Computed values

tetragonal titanium aluminide (101) deposited on monoclinic molybdenum dioxide (10-1) by r2SCAN+rVV10 → interface separation energy 3.66 J m-2, shortest interatomic distance across the interface 1.90 Å, contact potential difference Φ(film) − Φ(substrate) -0.392 eV